First-principles data

| formula | functional | remark | phonon entropy at room temperature [k_B per atom] | zero-point energy [meV/atom] |
|---|---|---|---|---|
| amorphous Ti-Zr-Al-O (cation ratio Ti:Zr:Al = 60:25:15) | r2SCAN+rVV10 | a learned potential made the glass | 2.02 | 75.5 |
| amorphous Al21.6Hf18.4O41.4N18.6 | r2SCAN+rVV10 | a learned potential made the glass | 2.02 | 79.8 |
| amorphous Sb32Se63S5 | r2SCAN+rVV10 | a learned potential made the glass | 5.34 | 22.6 |
| amorphous Ga65Al29Sn6 oxide | r2SCAN+rVV10 | a learned potential made the glass | 2.06 | 77.1 |
| amorphous Hf-doped ZnO (24 cation % Hf) | r2SCAN+rVV10 | a learned potential made the glass | 2.81 | 59.4 |
| amorphous Zr-Hf-Y-Ti-O (cation ratio Zr:Hf:Y:Ti = 33:27:21:19) | r2SCAN+rVV10 | a learned potential made the glass | 2.32 | 68.0 |
| amorphous (Al0.59La0.41)2O3 | r2SCAN+rVV10 | a learned potential made the glass | 2.27 | 74.3 |
| amorphous Fe72Si15Zr13 | DFT-r2SCAN | a learned potential made the glass | 3.52 | 38.2 |
| amorphous IZO (Zn:In = 57:43) | r2SCAN+rVV10 | a learned potential made the glass | 2.81 | 58.0 |
| amorphous Al61Mg17B14Si8 oxide | r2SCAN+rVV10 | a learned potential made the glass | 1.62 | 95.7 |
| amorphous Si33.9Mg6.5O30.4N29.2 | r2SCAN+rVV10 | a learned potential made the glass | 1.46 | 104 |
| amorphous Hf42Ti31Al15Zr12 oxide | r2SCAN+rVV10 | a learned potential made the glass | 2.18 | 73.2 |
| amorphous Fe66B17C9Co8 | DFT-r2SCAN | a learned potential made the glass | 2.83 | 52.5 |
| amorphous Ge39Si17Se44 | r2SCAN+rVV10 | a learned potential made the glass | 4.29 | 33.7 |
| amorphous SiN0.852 (2.782 g/cc) | r2SCAN+rVV10 | a learned potential made the glass | 1.44 | 97.9 |
| amorphous Sb19Ge16Se43Te22 | r2SCAN+rVV10 | a learned potential made the glass | 5.34 | 23.2 |
| amorphous Si26.3La15.4O23.3N35 | r2SCAN+rVV10 | a learned potential made the glass | 2.00 | 88.8 |
| amorphous Si29.6Mg11.5O35.3N23.6 | r2SCAN+rVV10 | a learned potential made the glass | 1.56 | 99.9 |
| amorphous La4.3O57.3Nb2.3B12.8Si2.7Mg20.6 | r2SCAN+rVV10 | a learned potential made the glass | 1.94 | 90.9 |
| amorphous Si38Sr2.9O19.5N39.6 | r2SCAN+rVV10 | a learned potential made the glass | 1.41 | 106 |
| amorphous Si77Ca23 oxynitride with 18% N | r2SCAN+rVV10 | a learned potential made the glass | 1.77 | 97.6 |
| amorphous SiC4.556 (2.303 g/cc) | r2SCAN+rVV10 | a learned potential made the glass | 0.996 | 138 |
| amorphous nickel-titanium (65 at.% Ni and 35 at.% Ti) | DFT-r2SCAN | a learned potential made the glass; some cells are partly ordered | 3.66 | 35.5 |
| amorphous cobalt-tantalum-chromium (77 at.% Co, 15 at.% Ta and 8 at.% Cr) | DFT-r2SCAN | a learned potential made the glass; some cells are partly ordered | 3.74 | 34.7 |
| amorphous germanium-tellurium-sulfur (20 at.% Ge, 58 at.% Te and 22 at.% S) | r2SCAN+rVV10 | a learned potential made the glass | 5.22 | 26.1 |
| a-Al-Sr-La-O-N (cation ratio Al:Sr:La = 75:15:10, N/(N+O) = 0.36) | r2SCAN+rVV10 | a learned potential made the glass | 1.95 | 82.2 |
| amorphous copper-lanthanum-titanium (64 at.% Cu, 23 at.% La and 13 at.% Ti) | DFT-r2SCAN | a learned potential made the glass | 4.86 | 24.4 |
| amorphous germanium-silicon-tellurium-selenium (27 at.% Ge, 24 at.% Si, 23 at.% Te and 26 at.% Se) | r2SCAN+rVV10 | a learned potential made the glass | 4.45 | 33.3 |
| amorphous Mn60B31P9 | DFT-r2SCAN | a learned potential made the glass | 2.65 | 58.0 |
| amorphous germanium-tellurium-selenium (22 at.% Ge, 23 at.% Te and 55 at.% Se) | r2SCAN+rVV10 | a learned potential made the glass | 5.16 | 25.5 |
| amorphous Ta50Ti24La15Nb11 oxide | r2SCAN+rVV10 | a learned potential made the glass | 2.45 | 70.0 |
| amorphous Y-Hf-Zr-O (cation ratio Y:Hf:Zr = 37:33:30) | r2SCAN+rVV10 | a learned potential made the glass | 2.44 | 64.6 |